Simulation summary

formula & space group & method & result \\
\hline
Heusler LiPd2Ge & Fm-3m & MACE-MPA-0 (machine-learned potential) & volume of the conventional unit cell (16 atoms) 227.4 Å³ \\
LaZn & Pm-3m & DFT (PBEsol) & volume of the conventional unit cell (Z = 1) 50.23 Å³ \\
Ba2CdHgSe4 & Pmn2_1 & MACE-MPA-0 (machine-learned potential) & volume of the conventional unit cell 508.8 Å³; number of atoms in the cell 16 \\
InAl2As3 & I-4m2 & PET-OMat-S+D3(BJ) (machine-learned potential) & volume of the conventional unit cell 294.3 Å³; number of atoms in the cell 12 \\
TiRuCu4 & F-43m & hybrid DFT (HSE06) & volume of the conventional unit cell (Z = 4) 303.8 Å³ \\
ZnHg5Te6 & P31m & Stillinger-Weber (force field) & volume of the conventional unit cell (Z = 1) 393.0 Å³ \\
BaBiMgOsO6 & R3 & hybrid DFT (HSE06) & volume of the conventional unit cell (hexagonal axes) 395.7 Å³; number of formula units Z 3 \\
TiRu3 & Pm-3m & PET-OMat-S (machine-learned potential) & volume of the conventional unit cell (4 atoms) 57.08 Å³ \\
V2NiSb6 & I4/m & DFT (r2SCAN) & volume of the conventional unit cell (Z = 4) 736.9 Å³ \\
PbSc4Se3 & I4/mmm & DFT (r2SCAN) & volume of the conventional unit cell (Z = 2) 351.8 Å³ \\
ZnMn4O5 & R3m & r²SCAN+U & volume of the conventional unit cell (hexagonal axes) 388.2 Å³; number of formula units Z 3 \\
GaScIn2N4 & R-3m & DFT (r2SCAN) & volume of the conventional unit cell (hexagonal axes) 277.6 Å³; number of atoms in the cell 24 \\